DFT results

Ga5NaI6 (C2/m, No. 12) / r2SCAN+rVV10 / average Bader volume of Na 10.2 Å3 / average Bader volume of Ga 24.3 Å3 / average Bader volume of I 46.5 Å3
Zn2SnS4 (I-42m) / DFT-r2SCAN / Zn-projected ⟨ωph⟩ 145 1/cm / Sn-projected ⟨ωph⟩ 147 1/cm / S-projected ⟨ωph⟩ 256 1/cm
IrRuAlO6 (P-31c, No. 163) / DFT-HSE06 / theoretical Eg (direct) 0.65 eV
H2SO4 (C2/c) / r2SCAN+rVV10 / B/G 1.54 / longitudinal acoustic velocity 4.00 km/s / transverse speed of sound 2.36 km/s / mean sound speed 2.62 km/s / Debye temp. 357 K / κL,min 1.0 W/m·K
CoZr6S2 (Pnnm, No. 58) / DFT-r2SCAN / zz component of the Co electric-field-gradient tensor in its principal axis system 7.98 ×10²¹ V/m² / ηQ(Co) 0.42 / size of the Co NMR quadrupolar coupling CQ 81.0 MHz / highest nuclear quadrupole resonance frequency of cobalt 17.0 MHz
YCrNbO7 (P-1) / r2SCAN+rVV10 / D_calc 3.96 g/cm^3 / formation energy ΔEcp relative to the most competing phases 85 meV atom⁻¹ / energy of cohesion 6.21 eV per atom
C10H14O5 (Cc) / r2SCAN+rVV10 / C 2p electron count per atom (filled states) 2.6 / centroid of the occupied C 2p PDOS (E_VBM = 0) -4.65 eV / H 1s electron count per atom (filled states) 0.7 / centroid of the occupied H 1s PDOS (E_VBM = 0) -4.48 eV / O 2p electron count per atom (filled states) 4.4 / centroid of the occupied O 2p PDOS (E_VBM = 0) -3.47 eV
Al5AuSi4 (Pmma, No. 51) / DFT-r2SCAN / theoretical band gap 0.00 eV
Zn3Cu2AuHf3 (P-62m, No. 189) / DFT-PBEsol / average DOS within approximately ±0.2 eV of the Fermi level 0.668 states/eV per atom
Pb2Br3Cl (C2/m) / r2SCAN+rVV10 / n-type DOS effective mass 1.1 mₑ / effective density of states at the conduction band edge at room temperature 2.8e+19 per cm³ / energy difference between the first and second conduction bands 0.18 eV / hole mass 3.5 mₑ / mh* (DOS) 8.3 mₑ / valence band effective density of states Nv at room temperature 6e+20 per cm³
CuNbHf2 (P4/mmm, No. 123) / DFT-r2SCAN / Hf 5d electron count per atom (filled states) 3.1 / centroid of the occupied Hf 5d PDOS (EF = 0) -1.81 eV / Nb 4d electron count per atom (filled states) 4.4 / centroid of the occupied Nb 4d PDOS (EF = 0) -1.50 eV / Cu 3d electron count per atom (filled states) 9.6 / centroid of the occupied Cu 3d PDOS (EF = 0) -3.48 eV
Y3CO (Fddd, No. 70) / DFT-r2SCAN / average volume per atom 18.8 A^3/atom
La4Co2Zn3 (P2/m) / DFT-r2SCAN / distance between nearest cobalt atoms 2.40 angstrom / distance between nearest zinc atoms 2.77 angstrom / closest Co–Zn contact distance 2.84 angstrom / closest La–Co contact distance 2.85 angstrom
PbGeAs2 (I-42d, No. 122) / DFT-r2SCAN / average volume per atom 26.5 A^3/atom
AgCu2TaSe4 (P-42m), F on Se's site / DFT-HSE06 / ε(+1/0) − Ev 1.62 eV / Ec − ε(+1/0) 0.69 eV / ε(0/-1) − Ev 1.74 eV / Ec − ε(0/-1) 0.57 eV
Si2GeSn (P3m1), at 1 GPa / DFT-HSE06 (remark: doubtful) / theoretical direct band gap 0.330 eV
NiPd2 (Immm) / DFT-HSE06 / theoretical band gap 0.00 eV
Fe2MnSi (P4/mmm, No. 123), moments aligned in the same direction / TASK / average DOS within approximately ±0.4 eV of the Fermi level 0.451 states/eV per atom / spin polarization P close to the Fermi level 88.66 % / maximum local spin moment 3.379 Bohr magnetons
B2AsP (P-4m2, No. 115), (001) face, terminated by a half layer of As over B, from the bulk band edges / DFT-HSE06 / surface EA 3.94 eV
LaNi2B2C (lanthanum nickel borocarbide) (I4/mmm, No. 139) / DFT-r2SCAN / E_f -0.49 eV per atom
NbFe4 (I4/mmm) / TM / net magnetization 1.62 μ_B/atom
LN-type zinc metastannate, (01-15) face / DFT-r2SCAN (remark: may be polar) / E_surf 1.64 J/m2
Zn3CdSi2O8 (Imm2, No. 44) / DFT-r2SCAN / theoretical largest Eg near the Fermi energy 2.154 eV / theoretical ε(lowest unoccupied) − ε(highest occupied) 2.154 eV
Si2BP (I-42d) / AMSET (on r2SCAN's bands) / electron drift mobility in the PV cell 1280.2 cm² V⁻¹ s⁻¹ / hole mobility in the cell 1345.9 cm² V⁻¹ s⁻¹
delafossite CuGaO2 (R-3m) / DFT-r2SCAN / Fröhlich effective mass for holes 2.7 mₑ / electron effective mass in the Fröhlich model 0.50 mₑ
Pb6SiSe8 (F-43m, No. 216) / SG4 / electron effective mass 0.38 mₑ
Ti2Ba2O5 (P4/mmm, No. 123), neutral interstitial He atom, 36-atom supercell / DFT-r2SCAN / average DOS within approximately ±0.4 eV of the Fermi level 0.362 states/eV per atom
Cs3Cr2Br7 (I4/mmm) / DFT-HSE06 / theoretical Eg (direct) 0.79 eV
BaGeSe2 (C2/c, No. 15) / r2SCAN+rVV10 / distance to the convex hull 154 meV atom⁻¹ / energy of cohesion 4.17 eV per atom / D_calc 4.80 g/cm^3
Ge2SeS (Pmc21, No. 26), holes / r2SCAN with spin–orbit coupling (remark: The undoped crystal's own electrons and holes change the coefficient by 10 μV/K or more up to 10¹⁸ per cm³ at 900 K, and the second set's often at heavier doping and lower temperature too. Those values hang on the gap, and on giving electrons and holes the same relaxation time. r2SCAN usually makes a gap too narrow. HSE06 gives these bands a gap of 1.51 eV) / (PF/τ)_max (300 K) 13 ×10¹⁰ W/(m K² s) / (PF/τ)_max (600 K) 35 ×10¹⁰ W/(m K² s) / (PF/τ)_max (900 K) 57 ×10¹⁰ W/(m K² s)
CuCdF4 (I4/mcm) / DFT-HSE06 / theoretical Eg (direct) 5.50 eV / theoretical band gap with SOC 5.13 eV
CaNb2O6 (calcium metaniobate) (Pbam, No. 55), holes / HSE06 with spin–orbit coupling / (PF/τ)_max (300 K) 11 ×10¹⁰ W/(m K² s) / (PF/τ)_max (600 K) 24 ×10¹⁰ W/(m K² s) / (PF/τ)_max (900 K) 36 ×10¹⁰ W/(m K² s)